Computed values

## β-V$_{3}$S
r²SCAN results
energy above hull: 32 meV/atom
cohesive energy: 4.87 eV/atom
states at Fermi level: 0.63 per eV per atom
unenhanced Sommerfeld coefficient: 5.92 mJ/(mol K²)
density: 6.17 g/cm³

## EuY3Se4 [Pmmm]
r²SCAN results
energy above hull: 12 meV/atom
cohesive energy: 5.17 eV/atom
states at Fermi level: 0.44 per eV per atom
unenhanced Sommerfeld coefficient: 8.32 mJ/(mol K²)
density: 6.15 g/cm³

## Rh$_{4}$CuAl$_{3}$ [Pmmm]
r²SCAN results
energy above hull: 15 meV/atom
cohesive energy: 5.46 eV/atom
states at Fermi level: 0.43 per eV per atom
unenhanced Sommerfeld coefficient: 8.00 mJ/(mol K²)
density: 8.85 g/cm³

## YAlGe [P$\bar{6}$m2]
r²SCAN results
energy above hull: 45 meV/atom
cohesive energy: 4.54 eV/atom
states at Fermi level: 0.16 per eV per atom
unenhanced Sommerfeld coefficient: 1.14 mJ/(mol K²)
density: 5.04 g/cm³

## VW$_{8}$ [I4/mmm]
r²SCAN results
energy above hull: 4 meV/atom
cohesive energy: 7.65 eV/atom
states at Fermi level: 0.35 per eV per atom
unenhanced Sommerfeld coefficient: 7.38 mJ/(mol K²)
density: 17.97 g/cm³
formation energy with spin-orbit coupling: -0.042 eV/atom

## Li$_{3}$La$_{2}$PaSe$_{6}$ [C2/m]
r2SCAN+rVV10 results
energy above hull: 66 meV/atom
cohesive energy: 4.81 eV/atom
states at Fermi level: 0.48 per eV per atom
unenhanced Sommerfeld coefficient: 13.6 mJ/(mol K²)
density: 5.60 g/cm³
formation energy with spin-orbit coupling: -1.780 eV/atom

## Ca$_{2}$Co$_{2}$Rh$_{3}$B$_{4}$ [Fmmm]
r²SCAN results
energy above hull: 33 meV/atom
cohesive energy: 5.49 eV/atom
states at Fermi level: 0.38 per eV per atom
unenhanced Sommerfeld coefficient: 9.9 mJ/(mol K²)
density: 6.59 g/cm³

## VCoPt6 [P4/mmm]
r²SCAN results
energy above hull: 0.0 meV/atom
cohesive energy: 5.79 eV/atom
states at Fermi level: 0.84 per eV per atom
unenhanced Sommerfeld coefficient: 15.76 mJ/(mol K²)
density: 18.22 g/cm³
formation energy with spin-orbit coupling: -0.335 eV/atom

## V12Sn3Bi [Pmmm]
r²SCAN results
energy above hull: 55 meV/atom
cohesive energy: 4.32 eV/atom
states at Fermi level: 0.83 per eV per atom
unenhanced Sommerfeld coefficient: 31.2 mJ/(mol K²)
density: 7.93 g/cm³
formation energy with spin-orbit coupling: -0.055 eV/atom

## Sr2CuAg2 [C2/m]
r²SCAN results
energy above hull: 41 meV/atom
cohesive energy: 2.84 eV/atom
states at Fermi level: 0.48 per eV per atom
unenhanced Sommerfeld coefficient: 5.70 mJ/(mol K²)
density: 5.53 g/cm³

## Y$_{6}$MgAg$_{5}$ [Immm]
r²SCAN results
energy above hull: 10 meV/atom
cohesive energy: 3.68 eV/atom
states at Fermi level: 0.61 per eV per atom
unenhanced Sommerfeld coefficient: 17.3 mJ/(mol K²)
density: 6.24 g/cm³

## Fe$_{2}$AlGe [Pm$\bar{3}$m]
r²SCAN results
energy above hull: 195 meV/atom
cohesive energy: 4.18 eV/atom
states at Fermi level: 0.38 per eV per atom
unenhanced Sommerfeld coefficient: 3.56 mJ/(mol K²)
density: 7.31 g/cm³

## Fe$_{3}$Ni$_{12}$Pd [P4/mmm]
r²SCAN results
energy above hull: 18 meV/atom
cohesive energy: 4.71 eV/atom
states at Fermi level: 0.66 per eV per atom
unenhanced Sommerfeld coefficient: 24.8 mJ/(mol K²)
density: 9.17 g/cm³

## LaAu$_{2}$In [P6$_{3}$/mmc]
r²SCAN results
energy above hull: 12 meV/atom
cohesive energy: 4.07 eV/atom
states at Fermi level: 0.55 per eV per atom
unenhanced Sommerfeld coefficient: 5.16 mJ/(mol K²)
density: 11.27 g/cm³
formation energy with spin-orbit coupling: -0.786 eV/atom

## Sr$_{2}$Pd$_{5}$Ga$_{4}$ [Fmmm]
r²SCAN results
energy above hull: 31 meV/atom
cohesive energy: 3.99 eV/atom
states at Fermi level: 0.39 per eV per atom
unenhanced Sommerfeld coefficient: 10.2 mJ/(mol K²)
density: 7.55 g/cm³

## Sr$_{2}$AuZnN [P2$_{1}$/m]
r²SCAN results
energy above hull: 65 meV/atom
cohesive energy: 3.30 eV/atom
states at Fermi level: 0.36 per eV per atom
unenhanced Sommerfeld coefficient: 4.20 mJ/(mol K²)
density: 6.42 g/cm³
formation energy with spin-orbit coupling: -0.650 eV/atom